{"formula": "Sn2LaKO6", "sg": "P4/mmm", "case": "-1.2% uniaxial strain along [100]", "xc": "DFT-PBEsol", "electron effective mass [m_e]": 0.21}
{"formula": "SrAu4ZnIn", "sg": "I-4m2", "case": "(100) surface, 3.5 Å film", "xc": "DFT (LDA)", "remark": "doubtful: it includes the strain energy of another functional's geometry", "surface energy [J/m2]": 1.34}
{"formula": "C10H20O2Si", "sg": "P-1", "xc": "r2SCAN+rVV10", "energy above hull [meV/atom]": 123, "cohesive energy [eV/atom]": 4.42, "density [g/cm³]": 1.30}
{"formula": "Al2RhRu", "sg": "Fm-3m", "xc": "DFT-HSE06", "computed band gap [eV]": 0.00}
{"formula": "Be2PN3", "sg": "Cmc21", "case": "at 10 GPa", "xc": "MACE-MPA-0 (machine-learned potential)", "volume [Å³/atom]": 7.6}
{"formula": "WC-type TaN", "xc": "DFT-r2SCAN", "elastic constant (C11) [GPa]": 681, "elastic constant (C12) [GPa]": 214, "elastic constant (C13) [GPa]": 151, "elastic constant (C33) [GPa]": 864, "elastic constant (C44) [GPa]": 250}
{"formula": "SnAl2AgBa", "sg": "I4mm", "xc": "DFT-r2SCAN", "bulk modulus [GPa]": 53}
{"formula": "C9H13ClN2O6", "sg": "P21", "xc": "r2SCAN+rVV10", "computed band gap [eV]": 2.88}
{"formula": "Al3Sc9N2", "sg": "P4/mmm", "xc": "DFT-r2SCAN", "density [g/cm³]": 3.30, "energy above competing phases [meV/atom]": 18, "cohesive energy [eV/atom]": 4.96, "states at Fermi level [per eV per atom]": 0.50}
{"formula": "chalcopyrite-ordered Ga2SbAs", "case": "terbium on the gallium site (Tb_Ga), in the growth that favours it most", "xc": "r2SCAN+rVV10 with HSE06 band edges", "formation energy with Fermi level at valence band top (charge 0) [eV]": 2.38, "formation energy with Fermi level at valence band top (charge -1) [eV]": 4.15}
{"formula": "La4GeSbN", "sg": "Cmcm", "xc": "r2SCAN+rVV10", "states at Fermi level with spin-orbit coupling [per eV per atom]": 0.55}
{"formula": "perovskite CoKF3", "sg": "Pm-3m", "xc": "revPBE+D3", "remark": "in its own antiferromagnetic order", "magnetic moment [μB/atom]": 0.00}
{"formula": "IrNiTeO6", "sg": "P-31c", "xc": "r2SCAN+U", "electrons per atom (filled shells, Te 5p)": 1.3, "band centre from the Fermi level (filled shells, Te 5p) [eV]": -7.06, "electrons per atom (filled shells, O 2p)": 5.0, "band centre from the Fermi level (filled shells, O 2p) [eV]": -4.42}
{"formula": "SnMgF4", "sg": "P-1", "xc": "DFT-r2SCAN", "bulk over shear modulus": 1.15, "longitudinal sound speed [km/s]": 4.24, "transverse sound speed [km/s]": 2.69, "mean sound speed [km/s]": 2.96, "Debye temperature [K]": 371, "minimum lattice thermal conductivity [W/(m K)]": 0.95}
{"formula": "I4/mmm NbGa3(112) on P4/mmm Ca3BN3(110)", "xc": "r2SCAN+rVV10", "remark": "this method failed a lab check: work of separation", "work of separation [J/m²]": 1.18}
{"formula": "Y2La2Ge2O", "sg": "I4/mmm", "xc": "MACE-MPA-0 (machine-learned potential)", "lowest optical phonon at the zone centre (negative if imaginary) [cm⁻¹]": 70.58}